compound	symmetry	case	theory	specific surface energy [J/m^2]
monoclinic Li4Sr3Si2N6 (001)	No. 12	-	r2SCAN+rVV10	1.2
monoclinic ZnAl2Se2S2 (100)	No. 5	terminated by Se (out of SeS) over S (out of SeS) and ZnAl2	r2SCAN meta-GGA	0.6